DFT results

## K4PbO4 (P-1)
r2SCAN results
average K Bader charge: 0.83 e
average Pb Bader charge: 1.77 e
average O Bader charge: -1.27 e

## Y2Rh3Ir3B4 (P2/m)
r2SCAN results
average Y Bader charge: 1.78 e
average Rh Bader charge: -0.44 e
average Ir Bader charge: -0.71 e
average B Bader charge: -0.03 e

## Cs2Be2O3 (P2_1/c)
r2SCAN results
average Cs Bader charge: 0.84 e
average Be Bader charge: 1.73 e
average O Bader charge: -1.72 e

## Sc2CoZn (Cmcm)
r2SCAN results
average Sc Bader charge: 1.44 e
average Co Bader charge: -1.54 e
average Zn Bader charge: -1.34 e